## K2Co(SeO3)2 (space group C2/m)
r²SCAN+U results
separation of the two highest valence bands in the VBM spin channel: 0.04 eV

## Na2AlRh2O6 (space group C2/m, #12)
r2SCAN results
separation of the two highest valence bands in the VBM spin channel: 0.00 eV

## LiMnOsO6 (space group C2)
r2SCAN results
separation of the two highest valence bands in the VBM spin channel: 0.95 eV

## K2PbPuSe4 (space group P2/m, #10)
r²SCAN+rVV10 results
separation of the two highest valence bands in the VBM spin channel: 0.33 eV

## Tl3Re2OBr10 (space group I4/mmm, #139)
r²SCAN+rVV10 results
separation of the two highest valence bands in the VBM spin channel: 0.14 eV

## Ba2CoSbO6 (space group I4/mmm, #139)
r²SCAN+U results
separation of the two highest valence bands in the VBM spin channel: 0.02 eV

## olivine-type CaYbInS4
r²SCAN+rVV10 results
separation of the two highest valence bands in the VBM spin channel: 0.00 eV

## RbCe(CO3)2 (space group C2/c, #15)
r²SCAN+U results
separation of the two highest valence bands in the VBM spin channel: 0.00 eV
separation of the valence-band edges of the two spin channels: 2.11 eV

## SrRhAsO6 (space group P312, #149)
r2SCAN results
separation of the two highest valence bands in the VBM spin channel: 0.38 eV

## RbKFeO3 (space group P-1, #2)
r²SCAN+U results
separation of the two highest valence bands in the VBM spin channel: 0.25 eV

## KMo2(P2O7)2 (space group P-1, #2)
r²SCAN+U results
separation of the two highest valence bands in the VBM spin channel: 0.27 eV

## NaTlOsCl6 (space group C2, #5)
r²SCAN+rVV10 results
separation of the two highest valence bands in the VBM spin channel: 0.44 eV

## BaLaFeNbO6 (space group I-4, #82)
r²SCAN+U results
separation of the two highest valence bands in the VBM spin channel: 1.16 eV

## CuC2O2N2H10Cl2 (space group P-1, #2)
r²SCAN+rVV10 results
separation of the two highest valence bands in the VBM spin channel: 0.02 eV

## nickel(II) diselenite (space group C2/c, #15)
r²SCAN+U+rVV10 results
separation of the two highest valence bands in the VBM spin channel: 0.01 eV

## Ba3NpTi2O9 (space group P-3m1, #164)
r2SCAN results
separation of the two highest valence bands in the VBM spin channel: 0.00 eV

## Sr2LaNpO6 (space group P21/c)
r2SCAN results
separation of the two highest valence bands in the VBM spin channel: 0.00 eV

## ferrous molybdate (space group P2_1/c, #14)
r²SCAN+U results
separation of the two highest valence bands in the VBM spin channel: 0.00 eV

## RbLiRuO4 (space group P6_3, #173)
r2SCAN results
separation of the two highest valence bands in the VBM spin channel: 0.00 eV

## CaPdF5 (space group C2/c, #15)
r2SCAN results
separation of the two highest valence bands in the VBM spin channel: 0.95 eV

## RbCdVCl6 (space group C2)
r²SCAN+U+rVV10 results
separation of the two highest valence bands in the VBM spin channel: 0.00 eV